First-principles data

r2SCAN+D4 run on AgAl2Se4 (space group P-42m) finished: D(E) averaged from about 0.2 eV below to about 0.2 eV above EF = 0.509 states/eV per atom
DFT (r2SCAN) run on RhSn₂ (space group #140), T/K = 600 finished: heat-carrier mean free path (median) = 6.0 nm, thermal-conductivity-weighted median phonon group velocity = 2.3 km/s, τ_median of heat-conducting phonons = 2.4 ps
r2SCAN, Reuss's bound, as under hydrostatic pressure run on ReB4 (space group P63/mmc) finished: bulk elastic modulus = 313 GPa
DFT (r2SCAN) run on HfTi₃N₂ (space group #12) finished: resistivity–mean free path product along the worst axis = 35.1 ×10⁻¹⁶ Ω m²
hybrid DFT (HSE06) run on KAlH₄P₄O₁₄ (space group #2) finished: optical permittivity ε_opt = 2.38, refractive index n = 1.54, linear birefringence = 0.050, sub-bandgap reflectance = 0.045, high-frequency polarizability α∞ = 19.6 Å³ per formula unit
DFT (r2SCAN) run on Rh₅ZnB₂ (space group #71) finished: bulk elastic modulus = 230 GPa
r2SCAN-L run on TaCo₄Al₅(101) (space group #123), 11.1 Å thick finished: WF = 4.00 eV
DFT (r2SCAN) run on Pd₄P (space group #6) finished: density ρ = 10.23 g cm⁻³, decomposition energy ΔEd (compound minus competing phases) = 18 meV/atom, crystal binding energy relative to isolated atoms = 4.37 eV/atom, density of states at the Fermi energy = 0.35 per eV per atom; vs measured: Pd4P (amorphous): density 10.22 g/cm³
r2SCAN+rVV10 run on Ni₂MnTe₆ (space group #12) finished: E_form = -0.26 eV/atom
r2SCAN+rVV10 run on FeTa₂S₆ (space group #8) finished: average volume per atom = 18.4 Å³/atom
AM05 run on MgIr2Ga (space group P4/mmm), +1.5% biaxial strain in the (100) plane finished: D(E) averaged from about 0.2 eV below to about 0.2 eV above EF = 0.317 states/eV per atom, average Fermi velocity = 7.828 10⁵ m/s
r2SCAN+rVV10 with HSE06 band edges run on CdZn3Se4 (space group P-4m2), Se vacancy, site 2g at 0 0.5 0.14, in the growth that favours it most (remark: further charges may be stable) finished: formation energy (charge +2, Fermi level at VBM) = 0.01 eV, formation energy (charge +1, Fermi level at VBM) = 0.95 eV, formation energy (charge 0, Fermi level at VBM) = 1.42 eV